Computed values

compound; space group; functional; result
rhombohedral PtNi₃Si₄; R3, No. 146; PET-MAD-S 1.6 (machine-learned potential); "cell volume (hexagonal axes) 289.3 Å³; number of atoms in the cell 24"
tetragonal Sc₂₀O₁₉; I4/m, No. 87; r²SCAN; "unit cell volume 881.4 Å³; number of formula units Z 2; volume per atom 11.30 Å³"
PbSnTeSe; P4/mmm; r²SCAN; "volume of the conventional unit cell 124.4 Å³; number of formula units Z 1"
tetragonal TlSbVO₄; P4₃22, No. 95; PBE+U; "volume of the unit cell 457.8 Å³; number of atoms in the cell 28; volume per atom 16.35 Å³"
rhombohedral Ba₃Se; R-3m, No. 166; PET-OMAD-S (machine-learned potential); unit cell volume (hexagonal axes, 12 atoms) 603.7 Å³
hexagonal lanthana; P-3m1, No. 164; r²SCAN; "volume of the conventional unit cell 82.15 Å³; number of atoms in the cell 5; volume per atom 16.43 Å³"
monoclinic Cu₂MoBr₆; C2/m, No. 12; r2SCAN+rVV10; "volume of the unit cell 448.0 Å³; number of atoms in the cell 18"
La4Ir9B2; P-3m1; r2SCAN+rVV10; unit cell volume (60 atoms) 1014 Å³